r2SCAN + spin-orbit coupling run on cubic perovskite PbZrO3, free holes finished: Seebeck coefficient at 600 K and a carrier concentration of 1e+18 cm⁻³ = 824 μV/K, Seebeck coefficient at 600 K and a carrier concentration of 1e+19 cm⁻³ = 625 μV/K, Seebeck coefficient at 600 K and a carrier concentration of 1e+20 cm⁻³ = 427 μV/K, Seebeck coefficient at 600 K and a carrier concentration of 1e+21 cm⁻³ = 230 μV/K
r2SCAN+U shifted to the HSE06 gap run on monoclinic CsV2P5O16 (No. 7) finished: RI (long-wavelength limit) = 1.61, high-frequency dielectric constant = 2.60, n at 589 nm = 1.63, Δn (long-wavelength limit) = 0.018, Δn(589 nm) = 0.020, Abbe number (νd) = 46